Computed values

According to r²SCAN, Mg2HfB6 (space group P6/mmm) has a unit cell volume of 86.85 Å³ and a number of formula units Z of 1.
According to r²SCAN, CaHf2N3 (space group No. 71) has a volume of the unit cell of 147.6 Å³, a number of atoms in the cell of 12 and a volume per atom of 12.30 Å³.
According to GGA-PBEsol, Cd3S2Se (space group P-3m1) has a unit cell volume of 123.1 Å³, a number of formula units Z of 1 and a volume per atom of 20.51 Å³.
At the MACE-MPA-0 (machine-learned potential) level, YZnPO (space group No. 166) shows a unit cell volume (hexagonal axes, 24 atoms) of 406.5 Å³.
According to GGA-PBE, rocksalt CdSe has a conventional cell volume of 189.4 Å³ and a number of formula units Z of 4.
According to PBEsol+D3(BJ), KNa2P (space group No. 225) has a unit cell volume (16 atoms) of 341.9 Å³ and a volume per atom of 21.37 Å³.
According to GGA-PBEsol, BaSr2V2O8 (space group R3m) has a unit cell volume (hexagonal axes, 39 atoms) of 567.5 Å³.
According to PET-OMAD-S (machine-learned potential), Au3AgSn4 (space group No. 146) has a volume of the conventional unit cell (hexagonal axes, 24 atoms) of 506.7 Å³.
At the SevenNet-0+D3(BJ) (machine-learned potential) level, BaLa2ZrO6 (space group No. 14) shows a cell volume of 341.0 Å³ and a number of atoms in the cell of 20.
According to HSE, K2SBr6 (space group Fm-3m) has a unit cell volume (Z = 4) of 1134 Å³.
At the PET-OMAD-S (machine-learned potential) level, Li3Ag3PAs (space group P3m1) shows a cell volume (8 atoms) of 130.5 Å³.
According to TPSS, Tl5AgO2Te (space group No. 123) has a unit cell volume (9 atoms) of 269.1 Å³ and a volume per atom of 29.90 Å³.
According to PET-OMat-S (machine-learned potential), Ag4In (space group I4/m) has a conventional cell volume of 187.6 Å³ and a number of formula units Z of 2.
According to PET-MAD-S 1.6 (machine-learned potential), Li2CdCl2Br2 (space group No. 65) has a cell volume of 316.6 Å³ and a number of formula units Z of 2.
According to PET-OMat-S (machine-learned potential), Ni9Ga2Ge (space group No. 164) has a volume of the conventional unit cell of 136.7 Å³, a number of atoms in the cell of 12 and a volume per atom of 11.40 Å³.
At the LDA level, LaZn (space group Pm-3m) shows a unit cell volume (2 atoms) of 48.18 Å³.
At the r2SCAN+U level, LiAlMo4O8 (space group No. 26) shows a unit-cell volume of 325.4 Å³ and a number of formula units Z of 2.
At the r²SCAN level, Th2SbN2 (space group No. 139) shows a cell volume V (Z = 2) of 228.1 Å³.
At the r²SCAN level, Y2ZnSnO6 (space group No. 12) shows a conventional cell volume of 248.8 Å³, a number of formula units Z of 2 and a volume per atom of 12.44 Å³.
According to r²SCAN, CsAlSe2 (space group C2/c) has a cell volume (16 atoms) of 557.0 Å³.
At the r²SCAN level, Gd2MnNi2 (space group No. 71) shows a cell volume V of 190.7 Å³ and a number of atoms in the cell of 10.
According to r²SCAN, AcSiO2N (space group No. 5) has a unit-cell volume (Z = 4) of 305.8 Å³.
At the r2SCAN+rVV10 level, Rb2HgSiTe4 (space group C2) shows a volume of the unit cell of 610.7 Å³ and a number of formula units Z of 2.
According to TPSS, ZrVN2 (space group No. 187) has a cell volume (4 atoms) of 41.27 Å³.
According to MACE-MPA-0 (machine-learned potential), SrGeN2O8 (space group C2/m) has a unit-cell volume (Z = 2) of 279.6 Å³.
At the rev-vdW-DF2 level, Sc2Se3 (space group No. 164) shows a unit cell volume (Z = 1) of 121.1 Å³.
At the r²SCAN level, BiPtTe (space group No. 198) shows a cell volume V (12 atoms) of 303.8 Å³.
According to PET-OMAD-S (machine-learned potential), Zn2AsBr (space group No. 160) has a unit cell volume (hexagonal axes, 12 atoms) of 298.8 Å³.
According to GGA-PBEsol, Ti4Ru5Ge (space group No. 123) has a unit-cell volume (10 atoms) of 139.7 Å³.
According to HSE12s, TaW2MoN4 (space group No. 38) has a unit cell volume (16 atoms) of 161.3 Å³.
At the MACE-MPA-0 (machine-learned potential) level, LaCr2BO6 (space group R32) (remark: not the ground state) shows a unit cell volume (hexagonal axes) of 333.1 Å³ and a number of formula units Z of 3.
At the r²SCAN level, Ir2AgP2Cl (space group No. 139) shows a cell volume V (12 atoms) of 232.8 Å³.